Computed values

Calculations on CeNF [P4/nmm] (calculated at 300 K) with r²SCAN yield a lattice thermal conductivity of 8.3 W/(m K), an isotopically pure lattice thermal conductivity of 8.3 W/(m K), a lattice thermal conductivity in 100 nm grains of 6.6 W/(m K), a lattice thermal diffusivity of 3.5 mm²/s, an isochoric heat capacity of 2.39 MJ/(m³ K) and a heat capacity weighted anharmonic linewidth percent of frequency of 2.3.